Simulation summary

With a learned potential, we obtain for rhombohedral SrCaN [R3m] (pair: Ca Sr) an energy cost of the most favorable two-atom site exchange (ML potential) of -0.11 eV and a relative energy of the lowest alternative ordering in a small cell (MLIP) of -14 meV/atom.
With a learned potential, we obtain for tetragonal CuNiO₂ [I4₁/amd] (pair: Cu Ni) an energy cost of the most favorable two-atom site exchange (ML potential) of 0.68 eV and a relative energy of the lowest alternative ordering in a small cell (MLIP) of -6 meV/atom.